Task: estimate the HSE06 with spin–orbit coupling result for Cu2CdGeTe2Se2 (C2).
Answer: intrinsic carrier conc. (T = 600 K) 1.3e+16 cm⁻³ and intrinsic carrier conc. (T = 900 K) 3.3e+17 cm⁻³

Task: estimate the r2SCAN with spin–orbit coupling result for Hf2CuGe4 (Cmcm, No. 63) (remark: The undoped crystal's own electrons and holes change the coefficient by 10 μV/K or more up to 10²¹ per cm³ at 300 K, up to 10²¹ at 600 K and up to 10²¹ at 900 K, and the second set's often at heavier doping and lower temperature too. Those values hang on the overlap, and on giving electrons and holes the same relaxation time).
Answer: intrinsic carrier conc. (T = 300 K) 3.8e+21 cm⁻³, intrinsic carrier conc. (T = 600 K) 3.8e+21 cm⁻³ and intrinsic carrier conc. (T = 900 K) 3.9e+21 cm⁻³

Q: What does HSE06 with spin–orbit coupling give for AgIn3P2Se2 (P-4m2, No. 115)?
A: The intrinsic carrier conc. (T = 600 K) is 1.9e+15 cm⁻³ and the intrinsic carrier conc. (T = 900 K) is 8.2e+16 cm⁻³.

Task: estimate the HSE06 with spin–orbit coupling result for half-Heusler LiInSn.
Answer: intrinsic carrier conc. (T = 300 K) 4.2e+19 cm⁻³, intrinsic carrier conc. (T = 600 K) 5.6e+19 cm⁻³ and intrinsic carrier conc. (T = 900 K) 8.1e+19 cm⁻³

Task: estimate the r2SCAN with spin–orbit coupling result for AgScSeS (R3m, No. 160).
Answer: intrinsic carrier conc. (T = 900 K) 7.1e+16 cm⁻³

Task: estimate the r2SCAN with spin–orbit coupling result for CoAuSe2 (R-3m, No. 166) (remark: The undoped crystal's own electrons and holes change the coefficient by 10 μV/K or more up to 10²⁰ per cm³ at 300 K, up to 10²⁰ at 600 K and up to 10²¹ at 900 K, and the second set's often at heavier doping and lower temperature too. Those values, of which some even have their sign reversed, hang on the overlap, and on giving electrons and holes the same relaxation time. r2SCAN can close a real gap. HSE06 gives these bands a gap of 0.36 eV).
Answer: intrinsic carrier conc. (T = 300 K) 1.1e+20 cm⁻³, intrinsic carrier conc. (T = 600 K) 1.7e+20 cm⁻³ and intrinsic carrier conc. (T = 900 K) 2.5e+20 cm⁻³

Task: estimate the r2SCAN with spin–orbit coupling result for Hf3Pt4Bi2Sb2 (I-42m, No. 121) (remark: The undoped crystal's own electrons and holes change the coefficient by 10 μV/K or more up to 10¹⁸ per cm³ at 600 K and up to 10¹⁹ at 900 K, and the second set's often at heavier doping and lower temperature too. Those values, of which some even have their sign reversed, hang on the gap, and on giving electrons and holes the same relaxation time. HSE06 gives these bands a gap of 0.71 eV).
Answer: intrinsic carrier conc. (T = 300 K) 3.7e+14 cm⁻³, intrinsic carrier conc. (T = 600 K) 2.4e+17 cm⁻³ and intrinsic carrier conc. (T = 900 K) 3e+18 cm⁻³

Q: What does r2SCAN with spin–orbit coupling give for SmH3 (P-3c1) (remark: The undoped crystal's own electrons and holes change the coefficient by 10 μV/K or more up to 10¹⁸ per cm³ at 300 K, up to 10¹⁹ at 600 K and up to 10¹⁹ at 900 K, and the second set's often at heavier doping and lower temperature too. Those values hang on the gap, and on giving electrons and holes the same relaxation time. r2SCAN usually makes a gap too narrow. In the DFT code and without spin-orbit coupling, HSE06 gives these bands a gap of 0.43 eV)?
A: The intrinsic carrier conc. (T = 300 K) is 3.7e+17 cm⁻³, the intrinsic carrier conc. (T = 600 K) is 4.1e+18 cm⁻³ and the intrinsic carrier conc. (T = 900 K) is 1.2e+19 cm⁻³.

Q: What does HSE06 with spin–orbit coupling give for Ca2SnTe3 (Immm, No. 71)?
A: The intrinsic carrier conc. (T = 900 K) is 1.4e+16 cm⁻³.

Task: estimate the r2SCAN with spin–orbit coupling result for La4Ge3 (I-43d, No. 220) (remark: The undoped crystal's own electrons and holes change the coefficient by 10 μV/K or more up to 10¹⁹ per cm³ at 300 K, up to 10²⁰ at 600 K and up to 10²⁰ at 900 K, and the second set's often at heavier doping and lower temperature too. Those values, of which some even have their sign reversed, hang on the overlap, and on giving electrons and holes the same relaxation time. r2SCAN can close a real gap. HSE06 gives these bands no gap).
Answer: intrinsic carrier conc. (T = 300 K) 1.2e+19 cm⁻³, intrinsic carrier conc. (T = 600 K) 4e+19 cm⁻³ and intrinsic carrier conc. (T = 900 K) 1.2e+20 cm⁻³

Q: What does r2SCAN with spin–orbit coupling give for cubic perovskite CsYbF3 (Pm-3m) (remark: The undoped crystal's own electrons and holes change the coefficient by 10 μV/K or more up to 10²¹ per cm³ at 300 K, up to 10²¹ at 600 K and up to 10²¹ at 900 K, and the second set's often at heavier doping and lower temperature too. Those values, of which some even have their sign reversed, hang on the gap, and on giving electrons and holes the same relaxation time. r2SCAN can close a real gap. HSE06 gives these bands a gap of 1.18 eV; The holes are so heavy that they may hop rather than move in bands, which the calculation assumes)?
A: The intrinsic carrier conc. (T = 300 K) is 6.6e+20 cm⁻³, the intrinsic carrier conc. (T = 600 K) is 9.2e+20 cm⁻³ and the intrinsic carrier conc. (T = 900 K) is 1.2e+21 cm⁻³.

Task: estimate the HSE06 with spin–orbit coupling result for molybdenum sulfide selenide (MoSeS) (P-6m2, No. 187).
Answer: intrinsic carrier conc. (T = 600 K) 1e+16 cm⁻³ and intrinsic carrier conc. (T = 900 K) 4.1e+17 cm⁻³

Task: estimate the r2SCAN with spin–orbit coupling result for Ag2CuPSe4 (I-4, No. 82) (remark: The undoped crystal's own electrons and holes change the coefficient by 10 μV/K or more up to 10¹⁸ per cm³ at 600 K and up to 10¹⁹ at 900 K, and the second set's often at heavier doping and lower temperature too. Those values, of which some even have their sign reversed, hang on the gap, and on giving electrons and holes the same relaxation time. r2SCAN usually makes a gap too narrow. HSE06 gives these bands a gap of 1.22 eV).
Answer: intrinsic carrier conc. (T = 600 K) 1.1e+17 cm⁻³ and intrinsic carrier conc. (T = 900 K) 1.7e+18 cm⁻³

Q: What does r2SCAN with spin–orbit coupling give for wurtzite-stannite Cu2HgGeS4 (Pmn21) (remark: The undoped crystal's own electrons and holes change the coefficient by 10 μV/K or more up to 10¹⁹ per cm³ at 600 K and up to 10²⁰ at 900 K, and the second set's often at heavier doping and lower temperature too. Those values, of which some even have their sign reversed, hang on the gap, and on giving electrons and holes the same relaxation time. r2SCAN usually makes a gap too narrow. HSE06 gives these bands a gap of 1.18 eV)?
A: The intrinsic carrier conc. (T = 300 K) is 6.5e+15 cm⁻³, the intrinsic carrier conc. (T = 600 K) is 6.8e+17 cm⁻³ and the intrinsic carrier conc. (T = 900 K) is 4.4e+18 cm⁻³.

Q: What does r2SCAN with spin–orbit coupling give for SrAg2Ge2 (I4/mmm, No. 139) (remark: The undoped crystal's own electrons and holes change the coefficient by 10 μV/K or more up to 10²⁰ per cm³ at 300 K, up to 10²¹ at 600 K and up to 10²¹ at 900 K, and the second set's often at heavier doping and lower temperature too. Those values hang on the overlap, and on giving electrons and holes the same relaxation time. r2SCAN can close a real gap)?
A: The intrinsic carrier conc. (T = 300 K) is 6.2e+21 cm⁻³, the intrinsic carrier conc. (T = 600 K) is 6.2e+21 cm⁻³ and the intrinsic carrier conc. (T = 900 K) is 6.2e+21 cm⁻³.

Task: estimate the r2SCAN with spin–orbit coupling result for zinc tungstate (ZnWO4) (P21/c, No. 14) (remark: The undoped crystal's own electrons and holes change the coefficient by 10 μV/K or more up to 10¹⁸ per cm³ at 900 K, and the second set's often at heavier doping and lower temperature too. Those values hang on the gap, and on giving electrons and holes the same relaxation time. r2SCAN usually makes a gap too narrow. HSE06 gives these bands a gap of 2.03 eV).
Answer: intrinsic carrier conc. (T = 600 K) 1.8e+15 cm⁻³ and intrinsic carrier conc. (T = 900 K) 1.3e+17 cm⁻³

Q: What does HSE06 with spin–orbit coupling give for As2Te2Se (R-3m, No. 166)?
A: The intrinsic carrier conc. (T = 600 K) is 7.1e+16 cm⁻³ and the intrinsic carrier conc. (T = 900 K) is 1.4e+18 cm⁻³.

Task: estimate the r2SCAN with spin–orbit coupling result for NaSnP (P63mc, No. 186) (remark: The undoped crystal's own electrons and holes change the coefficient by 10 μV/K or more up to 10¹⁹ per cm³ at 900 K, and the second set's often at heavier doping and lower temperature too. Those values hang on the gap, and on giving electrons and holes the same relaxation time. r2SCAN usually makes a gap too narrow. HSE06 gives these bands a gap of 1.04 eV).
Answer: intrinsic carrier conc. (T = 600 K) 3.5e+16 cm⁻³ and intrinsic carrier conc. (T = 900 K) 9.3e+17 cm⁻³

Q: What does r2SCAN with spin–orbit coupling give for ScGeSe3 (Cmc21, No. 36) (remark: The undoped crystal's own electrons and holes change the coefficient by 10 μV/K or more up to 10²¹ per cm³ at 300 K, up to 10²¹ at 600 K and up to 10²¹ at 900 K, and the second set's often at heavier doping and lower temperature too. Those values, of which some even have their sign reversed, hang on the overlap, and on giving electrons and holes the same relaxation time. r2SCAN can close a real gap. HSE06 gives these bands no gap)?
A: The intrinsic carrier conc. (T = 300 K) is 1.9e+21 cm⁻³, the intrinsic carrier conc. (T = 600 K) is 1.9e+21 cm⁻³ and the intrinsic carrier conc. (T = 900 K) is 2e+21 cm⁻³.

Q: What does r2SCAN with spin–orbit coupling give for BaSrAuP (F-43m) (remark: The undoped crystal's own electrons and holes change the coefficient by 10 μV/K or more up to 10¹⁹ per cm³ at 900 K, and the second set's often at heavier doping and lower temperature too. Those values hang on the gap, and on giving electrons and holes the same relaxation time. r2SCAN usually makes a gap too narrow. HSE06 gives these bands a gap of 0.91 eV)?
A: The intrinsic carrier conc. (T = 600 K) is 4.6e+16 cm⁻³ and the intrinsic carrier conc. (T = 900 K) is 1.3e+18 cm⁻³.

Q: What does HSE06 with spin–orbit coupling give for Si2Te3S (Cm)?
A: The intrinsic carrier conc. (T = 900 K) is 2.5e+16 cm⁻³.

Task: estimate the HSE06 with spin–orbit coupling result for SrGeSe2 (Pmc21).
Answer: intrinsic carrier conc. (T = 600 K) 9e+14 cm⁻³ and intrinsic carrier conc. (T = 900 K) 6.5e+16 cm⁻³

Task: estimate the HSE06 with spin–orbit coupling result for CdSnAsP (I212121, No. 24).
Answer: intrinsic carrier conc. (T = 600 K) 4.6e+15 cm⁻³ and intrinsic carrier conc. (T = 900 K) 1.2e+17 cm⁻³

Task: estimate the r2SCAN with spin–orbit coupling result for Ca3GeN3 (R-3) (remark: The undoped crystal's own electrons and holes change the coefficient by 10 μV/K or more up to 10¹⁸ per cm³ at 600 K and up to 10¹⁹ at 900 K, and the second set's often at heavier doping and lower temperature too. Those values, of which some even have their sign reversed, hang on the gap, and on giving electrons and holes the same relaxation time. r2SCAN usually makes a gap too narrow. HSE06 gives these bands a gap of 1.26 eV).
Answer: intrinsic carrier conc. (T = 600 K) 7.8e+16 cm⁻³ and intrinsic carrier conc. (T = 900 K) 1.9e+18 cm⁻³